Formula, Symmetry, Theory, Result
tetragonal MnPt₄Cu₄, I4/mmm, DFT (r2SCAN), ρλ along the worst axis 10.6 ×10⁻¹⁶ Ω m²; degree of spin polarization of the current 4 %
hexagonal Rh₂Ga, P6₃/mmc, DFT (r2SCAN), reflectance (λ = 450 nm) 63 %; reflectance (λ = 550 nm) 65 %; reflectance (λ = 633 nm) 61 %; reflectance (λ = 650 nm) 60 %